With DFT (r2SCAN), we obtain for Y2Pd4GaGe3 in P-4m2 a cell volume per atom of 18.2 A^3/atom.
Calculations on WMo2Ga8 in C2/m with DFT (r2SCAN) yield a cell volume per atom of 15.0 A^3/atom.